Simulation summary

## Zr2RuCu in P4/mmm
r2SCAN meta-GGA results
remark: metallic, and in good metals electrons carry most of the heat
bulk over shear modulus: 3.07
longitudinal sound speed: 5.21 km/s
transverse sound speed: 2.48 km/s
mean sound speed: 2.79 km/s
Debye temperature: 322 K
minimum lattice thermal conductivity: 0.85 W/(m K)

## intermetallic Mn3NiRh12 in P4/mmm
r2SCAN meta-GGA results
remark: metallic, and in good metals electrons carry most of the heat
bulk over shear modulus: 1.91
longitudinal sound speed: 5.86 km/s
transverse sound speed: 3.25 km/s
mean sound speed: 3.62 km/s
Debye temperature: 452 K
minimum lattice thermal conductivity: 1.2 W/(m K)

## cesium selenocyanate (CsSeCN) in Pnma
r²SCAN+rVV10 results
bulk over shear modulus: 2.43
longitudinal sound speed: 2.62 km/s
transverse sound speed: 1.35 km/s
mean sound speed: 1.51 km/s
Debye temperature: 150 K
minimum lattice thermal conductivity: 0.33 W/(m K)

## Sc4Cu3Al in P4/mmm
r2SCAN meta-GGA results
remark: metallic, and in good metals electrons carry most of the heat
bulk over shear modulus: 1.93
longitudinal sound speed: 5.73 km/s
transverse sound speed: 3.17 km/s
mean sound speed: 3.54 km/s
Debye temperature: 404 K
minimum lattice thermal conductivity: 0.99 W/(m K)